Computed values

derived from G0W0@r²SCAN (with r²SCAN's spin-orbit coupling added) predicts that 1T-zirconium(IV) selenide has a computed G0W0+SOC band-gap mismatch relative to a target of 0.8 eV of 0.44 eV.